Simulation summary

Formula	Symmetry	Functional	Result
InMoSbO6	P4_2nm, no. 102	r2SCAN	O c-axis RMS displacement at 298 K 0.067 angstrom; rms displacement of O perpendicular to c at 298 K 0.081 angstrom
Ti2CrIr	Fm-3m, no. 225	r2SCAN	calculated energy band gap 0.00 eV